Simulation summary

- orthorhombic AlSmO3 (No. 62): r2SCAN formation enthalpy -3.61 eV per atom [measured: formation enthalpy = -1790 kJ/mol (perovskite, 298 K)]
- tetragonal ordered Mg0.75Hg0.25Te (No. 121): the study of doping limits (r²SCAN+rVV10, against HSE06's band edges) p-type Fermi-level pinning energy above the valence-band maximum 0.30 eV, depth of the n-type pinning level below the bottom of the conduction band 0.34 eV
- orpiment (As2S3), -3.6% uniaxial strain along [001], other dimensions held: rev-vdW-DF2 calculated band-gap energy 1.33 eV [measured: unstrained As2S3 (monoclinic, P21/c): band gap = 2.5 eV]
- trigonal Al2MoTi3 (No. 164), neutral antisite Mo on the Al sublattice, 54-atom cell: r2SCAN average DOS within approximately ±0.4 eV of the Fermi level 0.525 states/eV per atom
- orthorhombic GaCu2La2 (No. 65): r2SCAN lanthanum 5d occupation number per atom 2.3, centroid of the occupied La 5d PDOS (E_F = 0) -2.10 eV, lanthanum 4f occupation number per atom 0.2, centroid of the occupied La 4f PDOS (E_F = 0) -1.37 eV, copper 3d occupation number per atom 9.7, centroid of the occupied Cu 3d PDOS (E_F = 0) -3.23 eV
- orthorhombic Sn2GaInS5 (No. 36): r²SCAN+rVV10 distance to the convex hull 18 meV/atom, cohesive energy 3.77 eV per atom, density ρ 4.70 g/cc, formation energy E_f calculated with spin–orbit coupling (SOC) -0.656 eV per atom
- monoclinic Zn2HgTe3 (No. 9): HSE06 calculated band-gap energy 1.44 eV
- trigonal RhMnBaO6 (No. 149): r2SCAN oxygen 2p occupation number per atom 4.9, occupied O 2p band center relative to the valence band maximum -2.99 eV
- monoclinic ordered RbIBr0.5Cl0.5 (No. 8), +3.38% shear strain between [001] and [010]: PBEsol strain energy per atom 1.277 meV/atom, shear stress σ_s 0.289 GPa
- monoclinic Ti13Sc10N27 (No. 12): r2SCAN volume 11.0 Å^3/atom
- orthorhombic AlCsCl4 (No. 62): r²SCAN+rVV10 hole effective mass along the b axis 2.0 mₑ, effective hole mass along the crystallographic c axis 15 mₑ, a-axis hole effective mass 43 mₑ
- tetragonal Pd9Sc2Te (No. 123), P at the Te position, 1 in 4: HSE06 average DOS within approximately ±0.4 eV of the Fermi level 0.275 states/eV per atom
- monoclinic GeV2S4 (No. 12): r2SCAN (remark: With all its spins parallel, the crystal lies 2.0 meV per spin above this order in r2SCAN, which is far more than in the model. So its spins don't follow the model, and none of these values can be relied on) paramagnetic Curie–Weiss temperature 153 K
- tetragonal HgCuAgSiS4 (No. 82): B3PW91 calculated direct gap E_g,dir 1.825 eV
- Y3Mg7Pt4 (C2/m): r2SCAN interband ε_2 at 0.5 eV 88, interband ε_2 at 0.75 eV 55, interband ε_2 at 1 eV 41, interband ε_2 at 1.25 eV 29, interband ε_2 at 1.5 eV 22, interband ε_2 at 2 eV 14
- α-Al2O3, pair made of Mg at the Al position and Ca at the Al position: PBE0 (remark: the host may rearrange around Ca_Al–Mg_Al(+1)) E_b (positive = bound) for Ca(Al)^1+ + Mg(Al)^0 ⇌ (Ca(Al)–Mg(Al))^1+ 0.91 eV